With r2SCAN+rVV10, we obtain for Zr2RhGe (zirconium rhodium germanide) [P2_1/m] a cell volume (Z = 2) of 149.9 Å³.
Calculations on GaAlO3 (gallium aluminum oxide) [R3m] with PBEsol yield a cell volume (hexagonal axes, 15 atoms) of 143.8 Å³ and a volume per atom of 9.586 Å³.
Calculations on orthorhombic Ca3AsN with r2SCAN yield a cell volume of 426.6 Å³ and a number of atoms in the cell of 20.
With PBEsol, we obtain for Ga3Al2AsSb4 [Imm2] a cell volume of 550.5 Å³ and a number of atoms in the cell of 20.
Calculations on the Ti-V-Mn compound Ti2V3Mn [R-3m] with HSE06 yield a cell volume (hexagonal axes, 18 atoms) of 250.7 Å³.
With r2SCAN+D4, we obtain for Mg2AgInTe4 [I-42m] a cell volume (16 atoms) of 535.6 Å³.
Calculations on SrMgFe4O8 (strontium magnesium iron oxide) [P6_3/mcm] with HSE06 yield a cell volume (Z = 2) of 345.5 Å³.
Calculations on Cu(OH)Br [I4/mmm] with r2SCAN+rVV10 yield a cell volume of 200.3 Å³ and a number of atoms in the cell of 16.
Calculations on MnFeO3 [Cc] with HSE06 yield a cell volume of 202.2 Å³ and a number of formula units Z of 4.
With r2SCAN+rVV10, we obtain for PtO2(NO2)(NO3) [P21/m] a cell volume of 236.6 Å³, a number of formula units Z of 2 and a volume per atom of 11.83 Å³.
Calculations on CuHfTaTe5 (copper hafnium tantalum telluride) [C2/m] with r2SCAN+rVV10 yield a cell volume (Z = 4) of 918.4 Å³.
Calculations on the Fe-Co compound FeCo2 [P-6m2] with PET-OMat-S (machine-learned potential) yield a cell volume (Z = 2) of 64.68 Å³.
Calculations on ThSe2Cl2 [C2/m] with optPBE-vdW yield a cell volume (20 atoms) of 611.3 Å³.
Calculations on Cd4As2I3 [Pa-3] with r2SCAN+rVV10 yield a cell volume (Z = 8) of 2206 Å³.
Calculations on Al2BN3 [R3m] with r2SCAN yield a cell volume (hexagonal axes) of 161.5 Å³, a number of atoms in the cell of 18 and a volume per atom of 8.970 Å³.
Calculations on the Sr-Pd-In-Ga compound SrPdIn2Ga2 [Cmc2_1] with HSE12s yield a cell volume of 541.3 Å³ and a number of formula units Z of 4.
With PBEsol, we obtain for CuFe4AlTe8 (copper iron aluminum telluride) [P-42m] (remark: not the ground state) a cell volume of 362.1 Å³ and a number of formula units Z of 1.
Calculations on the Ir-Cu-Au-Zn compound Ir4CuAuZn6 [C2/m] with r2SCAN yield a cell volume of 328.4 Å³ and a number of atoms in the cell of 24.
Calculations on Fe2Ni2Al [R-3m] with r2SCAN yield a cell volume (hexagonal axes) of 174.2 Å³ and a number of atoms in the cell of 15.
With r2SCAN, we obtain for NbVCl6 [I4/mmm] (remark: not the ground state) a cell volume of 461.1 Å³ and a number of formula units Z of 2.
Calculations on VF3 (vanadium fluoride) [R-3c] with PET-OMat-S (machine-learned potential) yield a cell volume (hexagonal axes, Z = 6) of 339.3 Å³.
Calculations on AgInTe2 [Pmn21] with r2SCAN yield a cell volume (Z = 2) of 274.7 Å³.
Calculations on Fe64SnSi63 (iron tin silicide) [Pm-3m] with r2SCAN yield a cell volume of 1306 Å³ and a number of atoms in the cell of 128.
Calculations on the Hf-Zr-Ni compound HfZr2Ni [P4/mmm] with HSE06 yield a cell volume of 77.49 Å³ and a number of formula units Z of 1.
Calculations on Ba7Ti8O24 (barium titanium oxide) [Pm-3m] with r2SCAN+rVV10 yield a cell volume of 500.8 Å³ and a number of atoms in the cell of 39.
With r2SCAN+rVV10, we obtain for BaGe2Br6 [C2/m] a cell volume of 598.2 Å³ and a number of atoms in the cell of 18.
With MACE-MPA-0 (machine-learned potential), we obtain for LiAuTe (lithium gold telluride) [Fddd] a cell volume (48 atoms) of 1287 Å³.
Calculations on Na2Au2PbGe (sodium gold lead germanide) [Cm] with PBE yield a cell volume (Z = 2) of 284.5 Å³.
With PBEsol, we obtain for YAgS2 (yttrium silver sulfide) [P2/m] a cell volume (Z = 2) of 178.4 Å³ and a volume per atom of 22.30 Å³.
Calculations on Bi2NiS5 (bismuth nickel sulfide) [P-1] with r2SCAN+rVV10 yield a cell volume of 746.6 Å³, a number of formula units Z of 4 and a volume per atom of 23.33 Å³.
With PET-MAD-S 1.6 (machine-learned potential), we obtain for Rb5ClI4 [Immm] a cell volume of 950.0 Å³, a number of formula units Z of 2 and a volume per atom of 47.50 Å³.
With PET-MAD-S 1.6 (machine-learned potential), we obtain for the Li-Ag-Ga compound LiAg2Ga [Fm-3m] a cell volume of 250.4 Å³, a number of atoms in the cell of 16 and a volume per atom of 15.65 Å³.